DFT results

At the HSE level, Ti on Zr's site next to interstitial F in monoclinic ZrO2 (space group P21/c) (remark: Ti_Zr–F_i can rearrange into a lower defect) shows a total magnetic moment in charge state -1 of 0 Bohr magnetons and a total magnetic moment in charge state -2 of 1 Bohr magnetons.
At the HSE level, a selenium atom occupying a phosphorus lattice site next to an oxygen atom occupying a phosphorus lattice site in InP (remark: the host may rearrange around O_P–Se_P(0)) shows a total magnetic moment in charge state 0 of 0 Bohr magnetons.
According to HSE, an yttrium atom occupying a zirconium lattice site next to a magnesium atom occupying a hafnium lattice site in HfZrO$_{4}$ (space group Pc) (an ordered alloy) (remark: the host may rearrange around Mg_Hf–Y_Zr(0)) has a total magnetic moment in charge state 0 of 1 Bohr magnetons.
According to HSE, Ti on Si's site next to a vacancy of Si in 4H-SiC (space group P63mc) (remark: Ti_Si–v_Si can rearrange into a lower defect) has a total magnetic moment in charge state -2 of 2 Bohr magnetons and a total magnetic moment in charge state -3 of 1 Bohr magnetons.
According to HSE, O on N's site next to Si on Al's site in wurtzite AlN (space group P63mc) has a total magnetic moment in charge state +2 of 0 Bohr magnetons, a total magnetic moment in charge state 0 of 0 Bohr magnetons and a total magnetic moment in charge state -1 of 1 Bohr magnetons.
At the HSE level, a silicon atom occupying a hafnium lattice site next to a lutetium atom occupying a hafnium lattice site in monoclinic HfO$_{2}$ (space group P2$_{1}$/c) (remark: the host may rearrange around Lu_Hf–Si_Hf(+1)) shows a total magnetic moment in charge state +1 of 2 Bohr magnetons.
According to HSE, a nitrogen atom occupying an oxygen lattice site next to a germanium atom occupying an indium lattice site in bixbyite In$_{2}$O$_{3}$ has a total magnetic moment in charge state +3 of 1 Bohr magnetons and a total magnetic moment in charge state 0 of 0 Bohr magnetons.
At the HSE level, the arsenic vacancy next to a beryllium atom occupying a gallium lattice site in GaAs (remark: the host may rearrange around Be_Ga–v_As(-2)) shows a total magnetic moment in charge state -2 of 0 Bohr magnetons.